Formula; Symmetry; Theory; Theoretical energy gap including spin-orbit interaction [eV]
rhombohedral Na₄LaSc₃Se₈; R3̄m; HSE06; 2.19
rhombohedral Rb₄La₃BiS₈; R3̄m; r2SCAN+rVV10; 2.49